First-principles data

When YGa6 [Pm-3m] is calculated with r²SCAN (remark: doubtful), the D(E) averaged from about 0.2 eV below to about 0.2 eV above EF is 0.569 states/eV per atom.